DFT results

| crystal | space group | system | functional | remark | result |
|---|---|---|---|---|---|
| double perovskite Ca2ScTaO6 | - | holes in the valence band | r2SCAN+SOC | - | thermopower at 600 K for a doping level of 1e+18 cm⁻³ 853 uV/K; thermopower at 600 K for a doping level of 1e+19 cm⁻³ 654 uV/K; thermopower at 600 K for a doping level of 1e+20 cm⁻³ 457 uV/K; thermopower at 600 K for a doping level of 1e+21 cm⁻³ 268 uV/K |
| BiMgO3 | P2_1/c, #14 | (0 1 0) surface plane, terminated by O over 2 O, from the bulk band edges | HSE06 | - | CBM depth below vacuum 3.97 eV |
| Ba5Sn4O13 | P4/mmm, #123 | - | r²SCAN | - | V/N 14.8 Å³ per atom |
| HfZr3N | Pm-3m, #221 | - | r²SCAN | - | ε2^inter(3 eV) 18; ε2^inter(5 eV) 6.9 |
| Sc3Au5 | P4/mmm, #123 | - | r²SCAN | - | Drude plasma energy ħΩ_p 4.18 eV; RMS Fermi velocity 5.28 ×10⁵ m/s; product of electrical resistivity ρ and carrier mean free path λ 15.5 ×10⁻¹⁶ Ω m²; smallest intraband plasma frequency 3.75 eV; ħω_p (max) 4.37 eV; figure of merit ρλ along the optimal transport axis 14.5 ×10⁻¹⁶ Ω m² |
| LaPdIn | P-62m, #189 | - | r²SCAN | - | phonon free energy at 50 K 16 meV per atom; phonon free energy at 100 K 9 meV per atom; phonon free energy at 200 K -22 meV per atom; phonon free energy at 298 K -64 meV per atom; phonon free energy at 600 K -238 meV per atom; phonon free energy at 1000 K -530 meV per atom |
| tetragonal BaNi2P4 | - | - | r²SCAN | - | ε2^inter(0.5 eV) 24; ε2^inter(0.75 eV) 14; ε2^inter(1 eV) 8.9; ε2^inter(1.25 eV) 6.6; ε2^inter(1.5 eV) 15; ε2^inter(2 eV) 12 |
| ZnSnF6 | R-3 | +3% biaxial strain in the (0001) plane | r²SCAN | - | strain energy per atom 1.830 meV per atom; average in-plane stress (σxx + σyy)/2 (tensile > 0) 0.671 GPa |
| Li16Cu5Al11 | P-4m2, #115 | - | r2SCAN, for the best-conducting or the mean polarisation | - | ħω_p of the lowest plasmon (most conductive polarisation or polarisation average) 2.13 eV |
| Mo2RuPd | I4/mmm, #139 | - | r²SCAN | - | ε2^inter(0.5 eV) 32; ε2^inter(0.75 eV) 42; ε2^inter(1 eV) 49; ε2^inter(1.25 eV) 50; ε2^inter(1.5 eV) 45; ε2^inter(2 eV) 44 |
| AgCo3Al4 | P4/mmm | - | WC | - | computed band gap 0.00 eV |
| InAt3 | C2/m, #12 | nanosheet, layer number N = 1 | HSE06+D3 | - | cleaving energy 0.14 J m-2 |
| Rb2BeSiSe4 | Fddd, #70 | - | r2SCAN+SOC | - | r2SCAN Eg w/ SOC 2.76 eV |
| Mg3IrBi | Pmma, #51 | - | r²SCAN | - | ε′(633 nm) 0.81; imaginary part of the dielectric function at 633 nm 18 |
| HoWB4 | Pbam, #55 | at T = 600 K | r²SCAN | - | third-order anharmonic force in classically sampled thermal configurations as a percent of the harmonic force 16; percent 4-phonon contribution to τ⁻¹ of heat-carrying phonons 4; 100 × κC/(κP + κC) 3 |
| Pm-3m Sc3InN(111) on P63mc AlN(0001)A | - | - | r2SCAN+rVV10 with HSE06 band edges | this method failed a lab check: a barrier's change between two metals on one substrate | electron Schottky barrier 2.61 eV; hole Schottky barrier 3.03 eV |
| FeCo5 | Cmmm, #65 | - | r2SCAN+SOC | - | magnetization due to electron spin 2.18 T |
| Ba2InGe2 | C2/m, #12 | - | r²SCAN | - | lightness in the CIE L*a*b* color space 71; a* -1; b* value -1; C*ab 2 |
| tetragonal EuVO4 | I4_1/amd, #141 | - | HSEsol | - | computed minimum vertical gap between the valence and conduction bands 3.56 eV |
| Ca2PbOsO6 | R3, #146 | - | r²SCAN | - | net magnetization 0.20 μB per atom |
| BaSrAg2Te2F2 | P4mm, #99 | - | PBEsol | - | V/N 22.8 Å³ per atom |
| FeIn2TeSe3 | P1, #1 | - | r2SCAN+rVV10 | - | phonon free energy at 50 K 23 meV per atom; phonon free energy at 100 K 17 meV per atom; phonon free energy at 200 K -9 meV per atom; phonon free energy at 298 K -46 meV per atom; phonon free energy at 600 K -203 meV per atom; phonon free energy at 1000 K -472 meV per atom |
| HfSnS4 | C2/c, #15 | - | r2SCAN+rVV10 | - | electron effective mass m* 0.60 m0 |
| Ti2Mn2Ir2GaSi | P-4m2, #115 | - | r²SCAN | - | Bader volume averaged over Ti sites 8.7 Å^3; Bader volume averaged over Mn sites 11.9 Å^3; Bader volume averaged over Ir sites 20.4 Å^3; Bader volume averaged over Ga sites 11.8 Å^3; Bader volume averaged over Si sites 11.7 Å^3 |
| RbCa2Cl5 | Immm | +1.2% shear strain between [010] and [100] | HSE06 | - | computed band gap 6.15 eV |
| BaY2Ga6 | P6/mmm | - | r²SCAN | - | reflectance at 450 nm 40 %; reflectance at 550 nm 40 %; reflectance at 633 nm 49 %; reflectance at 650 nm 51 % |
| NaHfIr4AlSi2 | P4/mmm, #123 | - | r²SCAN | - | net magnetization 0.00 μB per atom |
| LiNbO3-type FeScO3 | R3c | - | r2SCAN+U | - | energy above the convex hull 31 meV per atom; ρ_calc 4.54 g/cm³ |
| Ni3Rh3S8 | R-3m, #166 | dilute Mn dopant | r²SCAN | it replaces Ni; with a chemical potential of -0.58 eV for the replaced atom | E_sol relative to the pure solute element -1.81 eV |
| Cs3Pa2UAs6 | C2/m, #12 | - | r2SCAN+rVV10 | - | formation enthalpy -0.93 eV atom⁻¹ |
| Y2NiPd | Pmc21 | - | r²SCAN | - | distance between the nearest nickel and palladium atoms 2.72 Å; distance between the nearest yttrium and nickel atoms 2.88 Å; distance between the nearest yttrium and palladium atoms 2.91 Å |
| Hg3SeTe2 | Imm2, #44 | (0 1 0) surface plane, t_film = 20.3 Å | HSE06 | doubtful: it includes the strain energy of another functional's geometry | surface energy γ 0.11 J m-2 |